Simulation summary

When silver selenide [No. 62] is calculated with r²SCAN, the unit-cell volume is 244.8 Å³ and the number of atoms in the cell is 12. We ran PBEsol on NaSiH [No. 11] and found that its unit-cell volume (6 atoms) is 98.66 Å³ and its volume per atom is 16.44 Å³. We ran AM05 on BaCoO2H [No. 123] and found that its unit-cell volume is 57.44 Å³ and its number of atoms in the cell is 5. We ran r²SCAN on lithium barium platinum oxide (Li2Ba2PtO6) [No. 166] and found that its unit-cell volume (hexagonal axes) is 438.6 Å³, its number of atoms in the cell is 33 and its volume per atom is 13.29 Å³. When CsPb [C2/c] is calculated with PBE, the unit-cell volume (Z = 16) is 1712 Å³ and the volume per atom is 53.49 Å³. When BaSrFe4O7 [Cc] is calculated with r²SCAN+U, the unit-cell volume (52 atoms) is 762.8 Å³ and the volume per atom is 14.67 Å³. We ran PBEsol on magnesium antimonide [No. 164] and found that its unit-cell volume (5 atoms) is 129.1 Å³. We ran r²SCAN+D3(BJ)-ATM on strontium metaphosphate [No. 12] and found that its unit-cell volume (18 atoms) is 197.3 Å³. We ran r²SCAN on RbCdSbBr2Cl4 [No. 5] and found that its unit-cell volume is 617.3 Å³ and its number of atoms in the cell is 18. When HfNbAg intermetallic [No. 129] is calculated with PET-OMat-S (machine-learned potential), the unit-cell volume is 114.9 Å³ and the number of atoms in the cell is 6. We ran r²SCAN+U+rVV10 on Cr2GeO6 [No. 4] and found that its unit-cell volume (18 atoms) is 168.5 Å³ and its volume per atom is 9.360 Å³. When Ba3SrPd4Ag2 [C2] is calculated with PET-OMAD-S (machine-learned potential), the unit-cell volume is 501.7 Å³ and the number of formula units Z is 2. When Ni4AuIn intermetallic [No. 216] is calculated with r²SCAN, the unit-cell volume (Z = 4) is 314.2 Å³. When Ti2WGa intermetallic [No. 123] is calculated with r²SCAN+rVV10, the unit-cell volume is 62.64 Å³ and the number of formula units Z is 1. When Li2Be2PAs [No. 187] is calculated with r²SCAN, the unit-cell volume is 88.71 Å³, the number of formula units Z is 1 and the volume per atom is 14.78 Å³. When Y2Co17C [C2/m] is calculated with r²SCAN, the unit-cell volume is 489.2 Å³, the number of atoms in the cell is 40 and the volume per atom is 12.23 Å³. We ran r²SCAN on ZrGeSiO6 [No. 3] and found that its unit-cell volume is 163.8 Å³ and its number of formula units Z is 1. We ran PBEsol+D3(BJ) on magnesium nitride [No. 194] and found that its unit-cell volume (10 atoms) is 122.4 Å³. When SiTeS [P21/c] is calculated with r²SCAN+D4, the unit-cell volume (Z = 4) is 354.7 Å³ and the volume per atom is 29.56 Å³. We ran r²SCAN on silver silicide (Ag2Si) [No. 71] and found that its unit-cell volume is 99.51 Å³ and its number of formula units Z is 2. When lithium lutetium sulfide (LiLuS2) [No. 141] is calculated with optB88-vdW, the unit-cell volume (16 atoms) is 312.1 Å³. When Cd3ZnS4 [Pm] is calculated with Stillinger-Weber (force field), the unit-cell volume is 375.7 Å³ and the number of formula units Z is 2. We ran BLYP on YSn2 intermetallic [No. 191] and found that its unit-cell volume (Z = 1) is 87.49 Å³. We ran PET-OMat-S (machine-learned potential) on RuNiAl2 intermetallic [No. 123] and found that its unit-cell volume is 51.46 Å³ and its number of atoms in the cell is 4.